According to PBEsol, cubic perovskite potassium metatantalate(100) has a surface ionisation energy of 4.55 eV.
According to r2SCAN+rVV10, Cu2HgSiTe2Se2(110) in C2 (terminated by half a plane of Hg over Te, from the bulk band edges) has a surface ionisation energy of 4.59 eV.
According to r2SCAN+rVV10, the (110) surface of CaAl2SnAs4 in I-42m has a surface ionisation energy of 5.18 eV.
At the r2SCAN+rVV10 level, CsAgTe2(001) in C2/m shows a surface ionisation energy of 3.52 eV.